CsN2 [I4/mmm] was studied in revPBE, where its unit cell volume (6 atoms) equals 166.0 Å³.
RbCdYF6 [P312] was studied in BEEF-vdW, where its unit cell volume equals 189.9 Å³ and its number of atoms in the cell equals 9.
Within r2SCAN+rVV10, MgZnSi2P4 [I-4] is found to have a unit cell volume of 316.3 Å³ and a number of formula units Z of 2.
Within r²SCAN, NiTa7 [P4/mmm] is found to have a unit cell volume of 136.5 Å³, a number of atoms in the cell of 8 and a volume per atom of 17.06 Å³.
Within rVV10, TiSe2I2 [C2/m] is found to have a unit cell volume (Z = 4) of 610.5 Å³.
NaLiV2Se3S [C2/m] was studied in HSE06, where its unit cell volume (32 atoms) equals 542.2 Å³.
B2 iron monoaluminide was studied in PBEsol, where its unit cell volume equals 23.05 Å³ and its number of formula units Z equals 1.
Within r2SCAN+D4, ordered GaAs0.75Sb0.25 [Cm] is found to have a unit cell volume (32 atoms) of 764.9 Å³ and a volume per atom of 23.90 Å³.
Sr4GeTeI2 [P2/m] was studied in rev-vdW-DF2, where its unit cell volume (Z = 1) equals 307.7 Å³.
LuCuB4 [Cmmm] was studied in r²SCAN, where its unit cell volume equals 229.7 Å³ and its number of formula units Z equals 4.
CuO (copper(II) oxide) [P4_2/mmc] was studied in PET-MAD-S 1.6 (machine-learned potential), where its unit cell volume (Z = 2) equals 42.71 Å³.
alpha-cristobalite SiO2 [P41212] was studied in PBE+D3(BJ), where its unit cell volume equals 155.9 Å³, its number of atoms in the cell equals 12 and its volume per atom equals 12.99 Å³.
Hf8FeCoZn2 [I4/mmm] was studied in r2SCAN+rVV10, where its unit cell volume (Z = 2) equals 441.1 Å³.
Within PET-OMat-S+D3(BJ) (machine-learned potential), K2LiAg3V2O8 [P-4] is found to have a unit cell volume (Z = 1) of 235.5 Å³.
PbSn3O8 [P-42_1m] was studied in r²SCAN, where its unit cell volume (24 atoms) equals 301.9 Å³.
Ho2ReC2 [Pnma] was studied in r²SCAN, where its unit cell volume equals 324.4 Å³, its number of atoms in the cell equals 20 and its volume per atom equals 16.22 Å³.
Within PET-OMAD-S (machine-learned potential), ZrHgTe2 [R-3m] is found to have a unit cell volume (hexagonal axes) of 335.5 Å³, a number of atoms in the cell of 12 and a volume per atom of 27.96 Å³.
Nowotny–Juza LiCdAs was studied in LDA, where its unit cell volume (Z = 4) equals 233.0 Å³ and its volume per atom equals 19.41 Å³.
La3Cu2In7 [R-3m] was studied in r²SCAN, where its unit cell volume (hexagonal axes, 36 atoms) equals 875.5 Å³ and its volume per atom equals 24.32 Å³.
InAlSb2 [P-4m2] was studied in LDA, where its unit cell volume (4 atoms) equals 124.4 Å³ and its volume per atom equals 31.10 Å³.
CuAlSeS [Cm] was studied in MS-B86bl, where its unit cell volume equals 489.9 Å³ and its number of atoms in the cell equals 24.
Within r²SCAN, Tl2ZrTe3 [P2_1/m] is found to have a unit cell volume (Z = 2) of 411.1 Å³ and a volume per atom of 34.26 Å³.
ordered Mg0.75Zn0.25F2 [Immm] was studied in PBEsol, where its unit cell volume equals 266.2 Å³ and its number of atoms in the cell equals 24.
Within PBEsol, Ag2PbSnCl6 [R3] is found to have a unit cell volume (hexagonal axes) of 800.3 Å³, a number of formula units Z of 3 and a volume per atom of 26.68 Å³.
Within MACE-MPA-0 (machine-learned potential), CaPbTi2O6 [P4/mmm] is found to have a unit cell volume (Z = 1) of 121.6 Å³ and a volume per atom of 12.16 Å³.
Within r²SCAN, LiAgSb2Se4 [P2/m] is found to have a unit cell volume (Z = 1) of 189.1 Å³.
Within r²SCAN, TmPtIn [P-62m] is found to have a unit cell volume of 188.5 Å³, a number of formula units Z of 3 and a volume per atom of 20.95 Å³.
Within PBE, SrCaHf2O6 [I-42m] is found to have a unit cell volume of 271.8 Å³ and a number of formula units Z of 2.
LaFeIn2 [Cmmm] was studied in MACE-MPA-0 (machine-learned potential), where its unit cell volume equals 406.0 Å³ and its number of formula units Z equals 4.
ScHf2Ti6N9 [P-31m] was studied in r²SCAN, where its unit cell volume (Z = 1) equals 183.1 Å³.
Sc3Al3WO12 [R3] was studied in CHGNet 0.3.0+D3(BJ) (machine-learned potential), where its unit cell volume (hexagonal axes, 57 atoms) equals 590.0 Å³.
V11Co [Immm] was studied in PET-OMat-S (machine-learned potential), where its unit cell volume (24 atoms) equals 314.4 Å³.